Calculated properties

N12 run on ScInAl, (11-20)-cut slab, about 14 Å thick finished: vacuum work function = 3.9 eV
r2SCAN run on LaNiCuSi2(001) slab in P4/nmm, top layer Ni, then 2 Si finished: vacuum work function = 4.6 eV
optB86b-vdW run on Au2GaSb(110) slab in I-42d, 11.2 Å film (remark: doubtful: the cells may differ in a second way, such as a distortion that only some of them made, so their differences needn't come from the stated change) finished: vacuum work function = 4.7 eV
r2SCAN run on Hf2Ga2Al(100) slab in Fdd2 finished: vacuum work function = 4.0 eV